Simulation summary

crystal, space group, system, functional, lowest zone-centre optic mode frequency (negative when imaginary) [cm-1]
TiNa₂TeO₆, R-3, -, MACE-MPA-0 (machine-learned potential), 47.68
Fe₃Si (triiron silicide), Fm-3m, -2.4% uniaxial strain along [110], hybrid DFT (HSE06), 187.4